When Mg2P2Se6 [R-3] is calculated with r2SCAN+rVV10, the C11 is 96.0 GPa, the C12 is 24.6 GPa, the C13 is 7.1 GPa, the C33 is 29.2 GPa, the C44 is 8.5 GPa and the C14 is -0.3 GPa. When C11H24BrNO2 [P-1, #2] is calculated with r2SCAN+rVV10, the C11 is 20.0 GPa, the C12 is 12.5 GPa, the C13 is 7.1 GPa, the C22 is 18.5 GPa, the C23 is 5.4 GPa and the C33 is 20.9 GPa. When C12H11NO3S2 [P21] is calculated with r2SCAN+rVV10, the C44 is 3.7 GPa, the C55 is 3.8 GPa, the C66 is 8.0 GPa, the C15 is 0.3 GPa, the C25 is 0.9 GPa and the C35 is -1.5 GPa. We ran r2SCAN+U on VHf2NaF11 [C2/m, #12] and found that its C44 is 30.3 GPa, its C55 is 57.3 GPa, its C66 is 11.6 GPa, its C15 is 29.6 GPa, its C25 is -21.9 GPa and its C35 is -53.0 GPa.